Simulation summary

compound, space group, case, functional, remark, formation energy with Fermi level in mid gap [eV]
monoclinic ZrO2, P21/c, "O vacancy, site 4e at 0.43 0.17 0.66, in the growth that favours it most", r2SCAN with HSE06 band edges, further charges may be stable, -1.30
Cu2CdSiSe2S2, C2, "Li on Cd's site, in the growth that favours it most", r2SCAN with HSE06 band edges, -, -0.06
Ag₂MgSiS₄, "I4̄, no. 82", "Li incorporated on the Mg sublattice (Li_Mg), growth conditions most conducive to defect formation", r2SCAN with HSE06 band edges, -, -0.34
LaCuOS (lanthanum copper oxysulfide), "P4/nmm, no. 129", "Pr incorporated on the La sublattice (Pr_La), growth conditions most conducive to defect formation", r2SCAN with HSE06 band edges, -, 0.00
GaAlN2, I-42d, "C on N's site, in the growth that favours it most", r2SCAN with HSE06 band edges, -, 2.59
Al2Se3, Cc, "F on Se's site, site 4a at 0.2 0.09 0.63, in the growth that favours it most", r2SCAN with HSE06 band edges, -, 1.14
alpha-AlF3, R-3c, "interstitial Cu, in the growth that favours it most", r2SCAN with HSE06 band edges, -, 2.31
Dy₂OS₂, "P2₁/c, no. 14", "Cl incorporated on the S sublattice (Cl_S), Wyckoff 4e, fractional coordinates (0.18, 0.63, 0.58), defect formation energy minimized over allowed chemical potentials", r2SCAN with HSE06 band edges, -, -0.37
Au₂O₃ (gold(III) oxide), "Fdd2, no. 43", "S incorporated on the O sublattice (S_O), Wyckoff site 16b, x = 0.02, y = 0.33, z = 0.13, at equilibrium with the host's decomposition phases", r2SCAN with HSE06 band edges, -, 5.06
BaSc2Si3O10, P21/m, "N on O's site, site 4f at 0.46 0.14 0.17, in the growth that favours it most", r2SCAN with HSE06 band edges, further charges may be stable, 1.35
Zr5Ti7O24, Pc, "Ti vacancy, site 2a at 0.35 0.08 0.75, in the growth that favours it most", r2SCAN with HSE06 band edges, -, 3.60
ZrMo₂O₈ (zirconium molybdate), "C2/m, no. 12", "antisite Mo on the Zr sublattice (Mo_Zr), growth conditions most conducive to defect formation", r2SCAN+rVV10 with HSE06 band edges, -, -0.29
Ti₃W(PO₄)₆, "R3, no. 146", "C incorporated on the O sublattice (C_O), 9b site (0.18, 0.72, 0.83), under growth conditions most favorable to the defect", r2SCAN with HSE06 band edges, further charges may be stable, 4.62
CaCuN, "P4₂/mmc, no. 131", "antisite Ca on the Cu sublattice (Ca_Cu), growth conditions most conducive to defect formation", r2SCAN with HSE06 band edges, further charges may be stable, 1.32
ZnRh₂Se₄, "Fd3̄m, no. 227", "F incorporated on the Se sublattice (F_Se), growth conditions most conducive to defect formation", r2SCAN with HSE06 band edges, further charges may be stable, 1.54
Ba₂GaNbO₆, "Fm3̄m, no. 225", "O interstitial (Oᵢ), growth conditions most conducive to defect formation", r2SCAN with HSE06 band edges, further charges may be stable, 3.21
Ba₃CdTa₂O₉ (barium cadmium tantalate), "P3̄m1, no. 164", "O vacancy (V_O), 6i site at (0.18, 0.82, 0.69), under the growth conditions most favorable for the defect", r2SCAN with HSE06 band edges, further charges may be stable, 0.30
chalcopyrite InAlAs2, I-42d, "Mg on In's site, in the growth that favours it most", r2SCAN+rVV10 with HSE06 band edges, -, 0.28
AgMg₂InTe₄, "I4̄2m, no. 121", "antisite Mg on the In sublattice (Mg_In), growth conditions most conducive to defect formation", r2SCAN+rVV10 with HSE06 band edges, -, 0.26
BaAlNbO5, C2/c, "interstitial H, in the growth that favours it most", r2SCAN with HSE06 band edges, -, -0.25
NASICON-type NaHf₂(AsO₄)₃, -, "Na vacancy (V_Na), growth conditions most conducive to defect formation", r2SCAN with HSE06 band edges, further charges may be stable, -0.07
zinc-blende cadmium selenide, -, "Cd vacancy (V_Cd), growth conditions most conducive to defect formation", r2SCAN+rVV10 with HSE06 band edges, -, 1.68
Ba₂ZnN₂, "I4/mmm, no. 139", "Al incorporated on the Zn sublattice (Al_Zn), growth conditions most conducive to defect formation", r2SCAN with HSE06 band edges, -, 1.32
tetradymite-type Bi₂Te₂Se, "R3̄m, no. 166", "antisite Se on the Te sublattice (Se_Te), growth conditions most conducive to defect formation", r2SCAN+rVV10 with HSE06 band edges, -, 0.01